Simulation summary

compound; space group; method; G [GPa]; Young's modulus [GPa]
cubic K2TlSbTe3; P2_13, #198; DFT-PBEsol; 7; 18